Calculated properties

r2SCAN+U predicts that CaLa3Co2O8 (space group Cm, No. 8) has a calculated least direct gap of 0.73 eV.

r2SCAN with HSE06 band edges gives C_{As} in chalcopyrite GaAlAs2 (at the chemical potential limit most favorable to the defect) a formation energy with Fermi level at valence band top (charge 0) of 2.18 eV and a formation energy with Fermi level at valence band top (charge -1) of 2.24 eV.

r2SCAN + SOC predicts that holes in CsPbBr3 (space group P4/mbm) has a Seebeck coefficient at 900 K (doping 1e+18 per cm³) of 452 μV/K, a Seebeck coefficient at 900 K (doping 1e+19 per cm³) of 261 μV/K and a Seebeck coefficient at 900 K (doping 1e+20 per cm³) of 115 μV/K.

r2SCAN predicts that BaSrMg2Sn2 (space group P-3m1) has an elastic constant (C11) of 87.2 GPa, an elastic constant (C12) of 16.9 GPa, an elastic constant (C13) of 25.0 GPa, an elastic constant (C33) of 22.8 GPa, an elastic constant (C44) of 29.8 GPa and an elastic constant (C14) of 3.1 GPa.

r2SCAN+rVV10 predicts that 193Ir Mössbauer spectroscopy of RbCuIrCl6 (space group C2, No. 5) has an isomer shift against Ir metal (Ir) of -1.81 mm/s.

HSE06 gives Rb2LaBiSe4 (space group P2/m, No. 10) a calculated least direct gap of 2.54 eV, a calculated band gap with spin-orbit coupling of 1.90 eV and a calculated least direct gap with spin-orbit coupling of 2.02 eV.

r2SCAN+rVV10 predicts that CsCeS2F (space group P21/m, No. 11) has an electrons per atom (filled shells, Cs 5p) of 6.0, a band centre from the valence band top (filled shells, Cs 5p) of -6.79 eV, an electrons per atom (filled shells, Ce 5d) of 1.9, a band centre from the valence band top (filled shells, Ce 5d) of -2.82 eV, an electrons per atom (filled shells, Ce 4f) of 1.0 and a band centre from the valence band top (filled shells, Ce 4f) of -0.58 eV.

PBEsol gives InAlP2 (space group P3m1, No. 156) (+1.5% biaxial strain parallel to (0001)) a lowest optical phonon at the zone centre (negative if imaginary) of 72.88 cm⁻¹, a mean lattice thermal conductivity at 300 K of 35.65 W/(m K), a lattice thermal conductivity across the c axis at 300 K of 40.55 W/(m K), a lattice thermal conductivity along the c axis at 300 K of 25.83 W/(m K) and a mean lattice thermal conductivity at 300 K with a single isotope of each element of 35.76 W/(m K).

r2SCAN + SOC gives Zr3Ni3Sb4 (space group I-43d) (remark: The undoped crystal's own electrons and holes change the coefficient by 10 μV/K or more up to 10¹⁹ per cm³ at 600 K and up to 10²⁰ at 900 K, and the second set's often at heavier doping and lower temperature too. Those values, of which some even have their sign reversed, hang on the gap, and on giving electrons and holes the same relaxation time. HSE06 gives these bands a gap of 0.55 eV) a undoped carriers of each sign (300 K) of 4.6e+15 per cm³, a undoped carriers of each sign (600 K) of 1.7e+18 per cm³ and a undoped carriers of each sign (900 K) of 1.7e+19 per cm³.

r2SCAN+rVV10 gives Bi4GeSe7 (space group P-3m1, No. 164) a volume of 28 Å³ per atom.

HSE12s predicts that Sn_{Ti}× (next to 4 S and 2 Se) in a sheet of TiSnS3Se (cell size N_atoms = 36) has a calculated widest gap near the Fermi level of 1.263 eV and a calculated gap between filled and empty levels of 1.263 eV.

r2SCAN+rVV10 gives a-In–Ge–Se (14 at.% In, 49 at.% Ge and 37 at.% Se) (remark: a learned potential made the glass) a density of 5.196 g/cm³, a Young's modulus of 44.555 GPa, a mean coordination of 3.467, a mean bond length of 2.559 Å and a formation energy of -0.141 eV/atom.

LDA predicts that Cs4KCuO2Se (space group P4/mmm, No. 123) (remark: doubtful: it includes the strain energy of another functional's geometry) has a formation energy of -1.2 eV per atom.

r2SCAN gives SrSc4Zn5 (space group P4/mmm) a width of hyperbolic range of 0.00 eV and a mean interband ε2 from 800 to 2500 nm of 24.